Computed values

MgFeGe2O6 (C2/c) / r²SCAN+U (remark: without LO-TO splitting) / ω_max(Γ): 840 cm-1
yttrium platinum gallium germanide (Y2Pt4GaGe3) (P-4m2) / DFT-r2SCAN / total DOS at the Fermi energy calculated with SOC: 0.48 per eV per atom
half-Heusler ScAuSn (F-43m), holes in the valence band / r²SCAN+SOC (remark: The undoped crystal's own electrons and holes change the coefficient by 10 μV/K or more up to 10¹⁹ per cm³ at 300 K, up to 10²⁰ at 600 K and up to 10²⁰ at 900 K, and the second set's often at heavier doping and lower temperature too. Those values, of which some even have their sign reversed, hang on the gap, and on giving electrons and holes the same relaxation time. r2SCAN usually makes a gap too narrow. HSE06 gives these bands a gap of 0.17 eV) / absolute Seebeck coefficient S(T = 900 K) at doping level N = 1e+18 cm⁻³: -26 μV K⁻¹ / absolute Seebeck coefficient S(T = 900 K) at doping level N = 1e+19 cm⁻³: -16 μV K⁻¹ / absolute Seebeck coefficient S(T = 900 K) at doping level N = 1e+20 cm⁻³: 71 μV K⁻¹ / absolute Seebeck coefficient S(T = 900 K) at doping level N = 1e+21 cm⁻³: 90 μV K⁻¹
Y4Te2SeS (P2/m) / r²SCAN+rVV10 / interband contribution to ε2 at 3 eV: 4.0 / interband contribution to ε2 at 5 eV: 7.5